Calculated properties

With r2SCAN+U, we obtain for a neutral vacancy on the strontium sublattice in NiO$_{7}$P$_{2}$Sr (P2$_{1}$/c, No. 14) (Sr-rich limit) a change of net moment of 0.0 μB.
Calculations on Cr$_{2}$O$_{8}$RbSc (P$\bar{3}$m1, No. 164) with HSE06 yield an electronic permittivity of 3.10, a refractive index of 1.76, a birefringence of 0.104, a reflectance below the gap of 0.076 and an electronic polarisability of 20.2 Å³ per formula unit.
With HSE06, we obtain for C12H7CuF5N (P-1) a calculated band gap of 3.27 eV.
With r²SCAN, we obtain for BaCa5Au6 (P2/m) an electrons per atom (filled shells, Ba 5p) of 6.0, a band centre from the Fermi level (filled shells, Ba 5p) of -13.95 eV, an electrons per atom (filled shells, Au 5d) of 9.8 and a band centre from the Fermi level (filled shells, Au 5d) of -4.71 eV.
Calculations on CsKNaP (P-3m1) with SevenNet-l3i5 (machine-learned potential) yield a lowest optical phonon at the zone centre (negative if imaginary) of 41.96 cm⁻¹.
Calculations on Ba$_{2}$BiO$_{9}$ScTi$_{2}$ (Cmmm, No. 65) with r²SCAN (remark: has imaginary modes) yield a most imaginary phonon frequency of -208 cm-1 and a highest phonon frequency of 807 cm-1.
Calculations on Hf4C3As (P63/mmc) with r²SCAN yield a unscreened plasma energy of free electrons of 4.08 eV, a least unscreened plasma energy over polarisations of 1.83 eV, a lowest plasmon of 20.91 eV, a sunlight absorbed by an opaque piece of 49 %, a daylight through a 10 nm film of 37 % and a width of hyperbolic range of 0.46 eV.
With r²SCAN, we obtain for ordered Ta$_{0.5}$Nb$_{0.5}$ (P2$_{1}$/m, No. 11) a mean Bader basin volume (Ta) of 18.7 Å³ and a mean Bader basin volume (Nb) of 17.3 Å³.
With r²SCAN, we obtain for CaO$_{6}$V$_{2}$ (Pnma, No. 62) a shear modulus of 51 GPa and a Young's modulus of 131 GPa.
With HSE03+SOC, we obtain for KLu$_{2}$NbO$_{6}$ (R3, No. 146) a calculated band gap of 5.03 eV.
Calculations on AlCFe$_{2}$La$_{2}$Si (Cm, No. 8) with OFR2 yield a formation energy of -0.49 eV/atom.
Calculations on SeTeZr (C2/m, No. 12) (+1.6% [010] uniaxial strain) with r2SCAN+D3(BJ) yield a longest distance from Zr to its first shell of neighbours of 2.928 Å and a mean transverse strain of -0.318 %.
With r2SCAN+U, we obtain for Ca$_{3}$Mn$_{3}$O$_{24}$Sr$_{5}$Ti$_{5}$ (P1, No. 1) an effective density of valence states at 300 K of 1.9e+20 per cm³, a distance to the next valence band of its spin of 0.00 eV and a distance to the valence top of the other spin of 0.03 eV.
With HSE06, we obtain for the (11$\bar{2}$0) NaTb(SO$_{4}$)$_{2}$·H$_{2}$O surface (P3$_{1}$21, No. 152) (terminated by 2 H over O (out of 3 O) and 2 O, from the bulk band edges) (remark: 4f levels left out) a surface electron affinity of 0.53 eV.
With r2SCAN+D4, we obtain for Bi$_{2}$Hg$_{3}$Sb$_{2}$ (R$\bar{3}$m, No. 166) an exfoliation energy of 32.0 meV/Å² and an exfoliation energy without the dispersion term of 18.7 meV/Å².
With r2SCAN+rVV10, we obtain for orthorhombic YF$_{3}$(111)/cubic Rh(110) (remark: this method missed its lab check) a static permittivity of the film's bulk crystal along the normal of 11.2 and an electronic permittivity of the film's bulk crystal along the normal of 2.57.
With HSE06, we obtain for Ba2LaRuO6 (P-1) (at 4 GPa) (remark: not the ground state) a longest distance from O to its first shell of neighbours of 1.936 Å and a change in volume of -2.769 %.
Calculations on FeMg$_{14}$O$_{16}$Sr (Pmmm, No. 47) with r2SCAN+U yield a rms displacement along one axis at 298 K (Sr) of 0.067 Å, a rms displacement along one axis at 298 K (Mg) of 0.071 Å, a rms displacement along one axis at 298 K (Fe) of 0.063 Å and a rms displacement along one axis at 298 K (O) of 0.076 Å.
Calculations on Cd4OF6 (P42/nmc) with r²SCAN yield a hole mass (in the ab plane) of 4.5 m_e and a hole mass (along c) of 40 m_e.
With r2SCAN+rVV10, we obtain for cubic LiI(100)/cubic ScNiSb(100) a work of separation of 1.10 J/m², a shortest distance across of 2.68 Å and an interface dipole of -0.961 eV.
With r²SCAN, we obtain for In$_{3}$NO$_{3}$ (Ima2, No. 46) an interband ε2 (0.5 eV) of 1.1, an interband ε2 (0.75 eV) of 0.76, an interband ε2 (1 eV) of 0.74, an interband ε2 (1.25 eV) of 0.69, an interband ε2 (1.5 eV) of 0.77 and an interband ε2 (2 eV) of 0.90.
With r2SCAN with spin–orbit coupling, we obtain for p-type carriers in Ag$_{2}$HgS$_{2}$Se$_{2}$Sn (C2, No. 5) (remark: The undoped crystal's own electrons and holes change the coefficient by 10 μV/K or more up to 10¹⁸ per cm³ at 300 K, up to 10¹⁹ at 600 K and up to 10²⁰ at 900 K, and the second set's often at heavier doping and lower temperature too. Those values, of which some even have their sign reversed, hang on the gap, and on giving electrons and holes the same relaxation time. r2SCAN usually makes a gap too narrow. HSE06 gives these bands a gap of 0.74 eV) a Seebeck coefficient at 900 K (doping 1e+18 per cm³) of -88 μV/K, a Seebeck coefficient at 900 K (doping 1e+19 per cm³) of -11 μV/K, a Seebeck coefficient at 900 K (doping 1e+20 per cm³) of 302 μV/K and a Seebeck coefficient at 900 K (doping 1e+21 per cm³) of 170 μV/K.
Calculations on Cu2SnSeS2 (Cmc21) with r²SCAN yield an elastic constant (C11) of 108 GPa, an elastic constant (C12) of 50.7 GPa, an elastic constant (C13) of 41.6 GPa, an elastic constant (C22) of 108 GPa, an elastic constant (C23) of 44.6 GPa and an elastic constant (C33) of 134 GPa.
With HSE06, we obtain for Lu$_{3}$Ni$_{2}$Rh (P4/mmm, No. 123) a lowest optical phonon at the zone centre (negative if imaginary) of 55.38 cm⁻¹.
Calculations on HfZrZn (Fmmm) with r²SCAN yield an elastic constant (C11) of 161 GPa, an elastic constant (C12) of 85.4 GPa, an elastic constant (C13) of 85.9 GPa, an elastic constant (C22) of 183 GPa, an elastic constant (C23) of 56.7 GPa and an elastic constant (C33) of 199 GPa.
Calculations on InLiRhTa (F$\bar{4}$3m, No. 216) (carriers: holes) with PBEsol, with HSE06's band energies yield a hole mobility from full matrix elements, along the best axis of 260 cm²/(V s), a weighted hole mobility, the mobility times the density-of-states mass to the power 3/2 of 240 cm²/(V s), a momentum relaxation time of holes of 69 fs, a size of the Seebeck coefficient with 10¹⁸ holes per cm³, by that model of 450 μV/K, an acoustic phonons' share of the holes' resistance, to the nearest 5% of 15 % and a holes' density-of-states mass on HSE06's bands of 0.94 mₑ.
Calculations on AlBa$_{2}$Ga$_{4}$Zn$_{3}$ (P$\bar{4}$m2, No. 115) with r²SCAN yield an absorption of a small sphere in water (400 to 700 nm) of 14 μm²/μm³ and an absorption of a small sphere in water (700 to 1350 nm) of 7.0 μm²/μm³.
Calculations on Gd$_{4}$K$_{2}$Na$_{2}$Nb$_{2}$O$_{13}$ (C2/c, No. 15) with HSE06 yield a calculated band gap of 5.49 eV.
Calculations on Ba$_{8}$Pd$_{4}$Sr (C2/m, No. 12) with r²SCAN yield an elastic constant (C11) of 27.8 GPa, an elastic constant (C12) of 9.7 GPa, an elastic constant (C13) of 8.3 GPa, an elastic constant (C22) of 28.8 GPa, an elastic constant (C23) of 11.9 GPa and an elastic constant (C33) of 25.7 GPa.
With r²SCAN, we obtain for Ga$_{3}$PtSn$_{2}$Y$_{3}$ (P$\bar{6}$2m, No. 189) a colour CIELAB (L*) of 79, a colour CIELAB (a*) of -3, a colour CIELAB (b*) of 3 and a colour CIELAB (C*) of 4.
With r²SCAN, we obtain for O$_{4}$Tl$_{2}$W (P$\bar{3}$m1, No. 164) (remark: has imaginary modes) an electronic permittivity of 3.99, a refractive index of 2.00, a birefringence of 0.010, a reflectance below the gap of 0.111, an electronic polarisability of 16.7 Å³ per formula unit and a highest polar longitudinal frequency of 942 cm-1. When O4Tl2W (phase not stated) is measured, the refractive index is 2.08 (at 589 nm).
Calculations on BaAuCu (P-6m2) with HSE06 yield an elastic Debye temperature of 169.0 K.